Simulation summary

With r2SCAN, we obtain for SrZn2Ga (Amm2) a Zn–Zn nearest-neighbor distance of 2.53 Å, a distance between the nearest zinc and gallium atoms of 2.60 Å and a distance between the nearest strontium and zinc atoms of 3.25 Å. With r2SCAN, we obtain for monoclinic SrSc(PO₄)₂ (C2/m) a distance between the nearest phosphorus and oxygen atoms of 1.52 Å, a distance between the nearest scandium and oxygen atoms of 2.07 Å and a distance between the nearest strontium and oxygen atoms of 2.63 Å. Calculations on Ba2Pd3As3 (Immm) with r2SCAN yield a distance between the nearest palladium and arsenic atoms of 2.53 Å, a distance between the nearest barium and palladium atoms of 3.33 Å and a distance between the nearest barium and arsenic atoms of 3.39 Å. Calculations on monoclinic BaRh₂As₂ (C2/c) with r2SCAN yield a distance between the nearest rhodium and arsenic atoms of 2.38 Å and a distance between the nearest barium and arsenic atoms of 3.35 Å. Calculations on La2Au4Ga3Sb (P-4m2) with r2SCAN yield a distance between the nearest gold and gallium atoms of 2.50 Å, a distance between the nearest gold and antimony atoms of 2.76 Å and a distance between the nearest lanthanum and gallium atoms of 3.40 Å. With r²SCAN+U+rVV10, we obtain for monoclinic CsMnFe₂Br₈ (Cm) a distance between the nearest iron and bromine atoms of 2.33 Å, a distance between the nearest manganese and bromine atoms of 2.59 Å and a distance between the nearest cesium and bromine atoms of 3.56 Å. Calculations on monoclinic PtAuZn (P2/m) with r2SCAN yield a distance between the nearest platinum and zinc atoms of 2.59 Å and an Au–Au nearest-neighbor distance of 2.75 Å. With r2SCAN, we obtain for AgCuIn10S16 (P-4m2) a distance between the nearest copper and sulfur atoms of 2.34 Å, a distance between the nearest indium and sulfur atoms of 2.50 Å and a distance between the nearest silver and sulfur atoms of 2.51 Å. With r2SCAN, we obtain for NaLiCd2Cl6 (R3) a distance between the nearest lithium and chlorine atoms of 2.58 Å, a distance between the nearest cadmium and chlorine atoms of 2.59 Å and a distance between the nearest sodium and chlorine atoms of 2.69 Å. Calculations on monoclinic Ho₂OsGe₂ (C2/m) with r2SCAN yield a distance between the nearest osmium and germanium atoms of 2.45 Å and a distance between the nearest holmium and germanium atoms of 2.88 Å. With r2SCAN, we obtain for cubic Ba₂ScTeO₆ (Fm3̄m) a distance between the nearest tellurium and oxygen atoms of 2.06 Å, a distance between the nearest scandium and oxygen atoms of 2.11 Å and a distance between the nearest barium and oxygen atoms of 2.94 Å. With r2SCAN, we obtain for orthorhombic Ba₂Sr₄Ca₃ (Fmmm) a Ca–Ca nearest-neighbor distance of 3.69 Å, a Sr–Sr nearest-neighbor distance of 3.94 Å and a distance between the nearest barium and calcium atoms of 4.37 Å. With r2SCAN, we obtain for orthorhombic InRhO₃ (Pnma) a distance between the nearest rhodium and oxygen atoms of 2.02 Å and a distance between the nearest indium and oxygen atoms of 2.15 Å. Calculations on orthorhombic TlSc₂PuO₈ (Cmmm) with r2SCAN yield a distance between the nearest plutonium and oxygen atoms of 1.99 Å, a distance between the nearest scandium and oxygen atoms of 2.07 Å and a distance between the nearest thallium and oxygen atoms of 2.07 Å. Calculations on hexagonal YZrPd₄Al₂ (P6̄m2) with r2SCAN yield a distance between the nearest palladium and aluminum atoms of 2.59 Å, a distance between the nearest zirconium and palladium atoms of 2.86 Å and a distance between the nearest yttrium and palladium atoms of 2.95 Å. With r2SCAN, we obtain for orthorhombic Y₂NiRuGa₄ (Amm2) a distance between the nearest nickel and gallium atoms of 2.47 Å, a distance between the nearest ruthenium and gallium atoms of 2.56 Å, a distance between the nearest yttrium and ruthenium atoms of 2.84 Å and a distance between the nearest yttrium and nickel atoms of 2.85 Å.